First-principles data

1. monoclinic CdHg2S5SeZn3 (space group Cm): GGA-PBEsol lowest optical phonon at the zone centre (negative if imaginary) 16.79 cm⁻¹
2. orthorhombic GaMg2N4Ta (space group Pmn21): r²SCAN highest phonon frequency 852 cm-1, highest longitudinal phonon frequency at gamma 842 cm-1, mean phonon frequency 412 cm-1, Debye temperature of the mean phonon frequency 790 K, widest phonon gap 57 cm-1, zero point energy 76.6 meV/atom
3. tetragonal Cr4F12W (space group I4/mmm): r²SCAN+U elastic constant (C11) 76.4 GPa, elastic constant (C12) 68.1 GPa, elastic constant (C13) 24.3 GPa, elastic constant (C33) 182 GPa, elastic constant (C44) 28.9 GPa, elastic constant (C66) 42.5 GPa
4. orthorhombic CrNbSn4 (space group F222), (011)-oriented surface: r²SCAN work function 4.1 eV
5. tetragonal Bi4Ca8H2O (space group I4/mmm): r²SCAN+rVV10 energy of formation -1.3 eV/atom
6. triclinic F6RuSr (space group P-1), 300 K: r²SCAN isochoric heat capacity 2.72 MJ/(m³ K)
7. hexagonal AlCu2Hf (space group P63/mmc): r²SCAN states at Fermi level with spin-orbit coupling 0.31 per eV per atom, cohesive energy with spin-orbit coupling 4.71 eV/atom
8. Zr2SnP (space group R3m): r²SCAN states at Fermi level with spin-orbit coupling 0.46 per eV per atom
9. tetragonal As2BrIZn4 (space group I-4): HSE theoretical smallest direct gap 2.200 eV
10. trigonal Hg2MgSeTe2 (space group P3m1): GGA-PBEsol volume 32 Å³/atom
11. Ti(0001) (P63/mmc)/CaCO3(0001) (R-3c): r²SCAN+rVV10 (remark: this method failed a lab check: work of separation) work of separation 1.99 J/m²
12. triclinic Hg2P2O7·2H2O (space group P-1), Ag_Hg, on the 2i (0.19, 0.23, 0.02) site: r²SCAN with HSE06 band edges unpaired electrons (charge +1) 0.00, unpaired electrons (charge 0) 1, unpaired electrons (charge -1) 0.00
13. trigonal FeS14Si2Y6 (space group P3): r²SCAN mean electron mass 34.00 m_e
14. trigonal Au3MgSc2 (space group P-3m1): r²SCAN theoretical band gap 0.0 eV
15. trigonal AgP2ScSe6 (space group P-31c), H_i, in the growth environment that most promotes this defect: r²SCAN+rVV10 with HSE06 band edges formation energy with Fermi level at valence band top (charge +1) 0.58 eV, formation energy with Fermi level at valence band top (charge 0) 2.32 eV, formation energy with Fermi level at valence band top (charge -1) 2.60 eV
16. BaDyCuTe3 (space group Cmcm), at 600 K: r²SCAN+rVV10 cubic forces at classical thermal displacements percent of harmonic 30, four phonon percent of heat carrying phonons scattering 22, tunnelling percent of conductivity 21
17. Sc5CuAg4 (space group P4/mmm): r²SCAN energy of formation -0.3 eV/atom
18. AgGa0.367Al0.633O2 (space group R-3m), random solid solution: HSE theoretical band gap with spin-orbit coupling 2.53 eV, least direct gap at the points calculated 4.18 eV, theoretical gap bowing -0.09 eV
19. tetragonal Al5MoRh4 (space group P4/mmm), with the lattice vectors of Ti5MoRh4: GGA-PBEsol net moment 0.1 μB/atom
20. tetragonal Al8CoY2 (space group P4/mmm): r²SCAN mean interband ε2 from 800 to 2500 nm 25
21. Si5C (space group P3m1), +0.8% biaxial strain in the (0001) plane: optPBE-vdW density of states within about 0.2 eV of the Fermi level 0.052 states/eV per atom, energy relative to the unstrained cell 1.415 meV/atom, mean in-plane stress, positive in tension 1.662 GPa
22. tetragonal Ru3Ti4W (space group I4/mmm): GGA-PBEsol lowest optical phonon at the zone centre (negative if imaginary) 134.3 cm⁻¹, resistivity from phonons at 300 K (in the basal plane) 17.43 μΩ cm, resistivity from phonons at 300 K (along c) 25.16 μΩ cm, electron-phonon coupling constant λ 0.518, electrons' mean free path at 300 K 5.997 nm
23. zircon-type HfO4Si, Y_Hf–F_O pair: PBE0 (remark: the host may rearrange around F_O–Y_Hf(-2)) transition level above valence band (0/-2) 6.24 eV
24. tetragonal Cu2FeSe4Si (space group I-42m), (110)-oriented surface, terminated by FeSiSe2 over Se, from the bulk band edges: r²SCAN surface electron affinity 4.6 eV
25. rhombohedral GeK2O6Po (space group R3): HSE theoretical least direct gap 3.03 eV, theoretical band gap with spin-orbit coupling 2.94 eV, theoretical least direct gap with spin-orbit coupling 3.05 eV
26. rhombohedral Al3Mg2MnS8 (space group R-3m): HSE theoretical gap of one spin 3.33 eV
27. a-Ba0.8Ta0.2O1.3/GaN gate stack: r²SCAN with hybrid band edges (remark: a learned potential made the glass; this method failed a lab check: barrier for electrons) electron barrier 1.407 eV
28. hexagonal O2Pd (space group P63mc), (0001) biaxial strain, ε = +0.5%: r²SCAN+D3(BJ) strain normal to the (0001) plane -0.656 %
29. hexagonal Al9BaMn2 (space group P6/mmm): r²SCAN absorption of a small sphere in water (400 to 700 nm) 12 μm²/μm³, absorption of a small sphere in water (700 to 1350 nm) 4.7 μm²/μm³
30. half-Heusler NiSnTi: r²SCAN relative energy of the ZrBeSi-type form 192 meV per atom
31. monoclinic AgCNO (space group P21/m), Ni_Ag, substituted fraction x = 1/8: rev-vdW-DF2 net spin moment of the cell 0.999 μB, largest spin moment on one atom 0.825 μB
32. rhombohedral Ba4O12Ta2W (space group R3m), 300 K: r²SCAN lattice thermal conductivity (a) 3.4 W/(m K), lattice thermal conductivity (b) 3.4 W/(m K), lattice thermal conductivity (c) 2.0 W/(m K)